DFT results

1. Y₅PtGa₂ [I4/mcm, #140]: DFT (r2SCAN) unscreened Drude ħω_p 1.92 eV, minimum Drude plasma frequency over polarization directions 1.56 eV, lowest-energy plasmon 13.36 eV, LSPR quality factor −ε′/ε″ (λ = 633 nm) 0.37, solar absorptance of an opaque sample 44 %, visible transmittance T_vis at a film thickness of 10 nm 36 %
2. InSbTe₂ [P2₁/m, #11]: r2SCAN+rVV10 unscreened Drude ħω_p 3.01 eV, minimum Drude plasma frequency over polarization directions 0.82 eV, lowest-energy plasmon 14.92 eV, LSPR quality factor −ε′/ε″ (λ = 633 nm) 0.25, solar absorptance of an opaque sample 31 %
3. PtSiBi [C2/m]: DFT (r2SCAN) unscreened Drude ħω_p 4.87 eV, minimum Drude plasma frequency over polarization directions 4.17 eV, lowest-energy plasmon 17.80 eV, solar absorptance of an opaque sample 41 %, visible transmittance T_vis at a film thickness of 10 nm 18 %, width of the energy range where the principal components of Re ε differ in sign 0.00 eV
4. Sc₃Zr₃TiN₈ [R-3m, #166]: DFT (r2SCAN) unscreened Drude ħω_p 3.71 eV, lowest-energy plasmon 1.19 eV, photon-energy span of the clear window above the plasmon 0.08 eV, solar absorptance of an opaque sample 66 %, visible transmittance T_vis at a film thickness of 10 nm 69 %, width of the energy range where the principal components of Re ε differ in sign 0.00 eV
5. Tl₃(SeH)₄ [P-1, #2]: r2SCAN+rVV10 unscreened Drude ħω_p 3.14 eV, minimum Drude plasma frequency over polarization directions 0.64 eV, lowest-energy plasmon 2.35 eV, photon-energy span of the clear window above the plasmon 0.00 eV, solar absorptance of an opaque sample 67 %, visible transmittance T_vis at a film thickness of 10 nm 80 %
6. LaSbO [I4/mmm, #139]: DFT (r2SCAN) unscreened Drude ħω_p 5.43 eV, minimum Drude plasma frequency over polarization directions 0.82 eV, lowest-energy plasmon 13.41 eV, LSPR quality factor −ε′/ε″ (λ = 633 nm) 1.6, solar absorptance of an opaque sample 42 %
7. Ti₂Pd₃Cu₂ [C2/m, #12]: DFT (r2SCAN) unscreened Drude ħω_p 2.85 eV, minimum Drude plasma frequency over polarization directions 2.34 eV, lowest-energy plasmon 10.90 eV, solar absorptance of an opaque sample 43 %, visible transmittance T_vis at a film thickness of 10 nm 17 %, width of the energy range where the principal components of Re ε differ in sign 0.00 eV
8. Sr₂Au₂In [P4/mbm, #127]: DFT (r2SCAN) unscreened Drude ħω_p 4.48 eV, minimum Drude plasma frequency over polarization directions 4.16 eV, lowest-energy plasmon 9.14 eV, LSPR quality factor −ε′/ε″ (λ = 633 nm) 0.28, solar absorptance of an opaque sample 37 %, visible transmittance T_vis at a film thickness of 10 nm 36 %
9. Ni2PtAu [P4/nmm]: DFT (r2SCAN) unscreened Drude ħω_p 5.94 eV, minimum Drude plasma frequency over polarization directions 5.39 eV, LSPR quality factor −ε′/ε″ (λ = 633 nm) 0.71, solar absorptance of an opaque sample 28 %, visible transmittance T_vis at a film thickness of 10 nm 24 %, width of the energy range where the principal components of Re ε differ in sign 0.00 eV
10. PtAlGe [F-43m, #216]: DFT (r2SCAN) unscreened Drude ħω_p 6.89 eV, lowest-energy plasmon 16.94 eV, LSPR quality factor −ε′/ε″ (λ = 633 nm) 0.54, solar absorptance of an opaque sample 37 %, visible transmittance T_vis at a film thickness of 10 nm 45 %, average imaginary part of the interband relative permittivity (800–2500 nm) 14
11. LaIrZnGe2 [I-4m2]: DFT (r2SCAN) unscreened Drude ħω_p 3.22 eV, minimum Drude plasma frequency over polarization directions 3.05 eV, lowest-energy plasmon 15.23 eV, solar absorptance of an opaque sample 47 %, visible transmittance T_vis at a film thickness of 10 nm 24 %, width of the energy range where the principal components of Re ε differ in sign 0.00 eV
12. CrRh₄ [I4/mmm, #139]: DFT (r2SCAN) unscreened Drude ħω_p 5.36 eV, minimum Drude plasma frequency over polarization directions 3.28 eV, lowest-energy plasmon 9.23 eV, LSPR quality factor −ε′/ε″ (λ = 633 nm) 0.84, solar absorptance of an opaque sample 22 %, visible transmittance T_vis at a film thickness of 10 nm 11 %